Calculated properties

## Ir3Pt2P2 in Cmcm
PET-MAD, harmonic, on a structure that the potential relaxed and DFT didn't results
upper edge divided by lower edge of the lowest-frequency gap in the phonon spectrum computed with a machine-learning force field (1 without a gap): 1.44
EZP (ML potential): 34.8 meV/atom
vibrational entropy at 298 K from a machine-learning potential: 229.6 J/(mol K)

## La2YTa2NbO12 in C2/c
a learned potential, harmonic, on a structure that the potential relaxed and DFT didn't results
upper edge divided by lower edge of the lowest-frequency gap in the phonon spectrum computed with a machine-learning force field (1 without a gap): 1.02
EZP (ML potential): 66.8 meV/atom
vibrational entropy at 298 K from a machine-learning potential: 358 J/(mol K)

## NbNi3P3 in Pbam
PET-MAD, harmonic, on a structure that the potential relaxed and DFT didn't results
upper edge divided by lower edge of the lowest-frequency gap in the phonon spectrum computed with a machine-learning force field (1 without a gap): 1
EZP (ML potential): 45.4 meV/atom
vibrational entropy at 298 K from a machine-learning potential: 173.6 J/(mol K)

## orthorhombic CuIn₂Ge₂N₅ in No. 36
PET-MAD, harmonic, on a structure that the potential relaxed and DFT didn't results
upper edge divided by lower edge of the lowest-frequency gap in the phonon spectrum computed with a machine-learning force field (1 without a gap): 1.07
EZP (ML potential): 71.5 meV/atom
vibrational entropy at 298 K from a machine-learning potential: 202 J/(mol K)

## Rh4Pt4Si3B in P-43m, element: B
a learned potential, harmonic, on a structure that the potential relaxed and DFT didn't results
upper edge divided by lower edge of the lowest-frequency gap in the phonon spectrum computed with a machine-learning force field (1 without a gap): 1.2
EZP (ML potential): 41.0 meV/atom
vibrational entropy at 298 K from a machine-learning potential: 342 J/(mol K)
average vibrational frequency of B from a machine-learning potential: 307 cm^-1
√⟨u²⟩ per Cartesian direction for B at T = 298 K (machine-learned force field): 0.100 Å

## monoclinic scandium gallium hafnium oxide ScGaHfO₅ in No. 10
PET-MAD, harmonic, on a structure that the potential relaxed and DFT didn't results
upper edge divided by lower edge of the lowest-frequency gap in the phonon spectrum computed with a machine-learning force field (1 without a gap): 1
EZP (ML potential): 68.7 meV/atom
vibrational entropy at 298 K from a machine-learning potential: 147.2 J/(mol K)

## triclinic Li₆Mg₃CrGe₂O₁₂ in No. 1
a learned potential, harmonic, on a structure that the potential relaxed and DFT didn't results
upper edge divided by lower edge of the lowest-frequency gap in the phonon spectrum computed with a machine-learning force field (1 without a gap): 1.13
EZP (ML potential): 78.6 meV/atom
vibrational entropy at 298 K from a machine-learning potential: 358 J/(mol K)

## hexagonal scandium indium phosphide Sc₂InP in No. 194, at: M
a learned potential, harmonic, on a structure that the potential relaxed and DFT didn't results
upper edge divided by lower edge of the lowest-frequency gap in the phonon spectrum computed with a machine-learning force field (1 without a gap): 1.05
EZP (ML potential): 37.2 meV/atom
vibrational entropy at 298 K from a machine-learning potential: 126.8 J/(mol K)
frequency of the lowest phonon branch at M with a machine-learned interatomic potential (negative values denote imaginary frequencies): 20 cm^-1